{"formula": "CuBSeS", "sg": "I2₁2₁2₁", "xc": "HSE06 hybrid DFT", "theoretical band gap [eV]": 2.59}
{"formula": "Fe5CoIr6", "sg": "C2/m", "xc": "r2SCAN meta-GGA", "theoretical band gap [eV]": 0.00}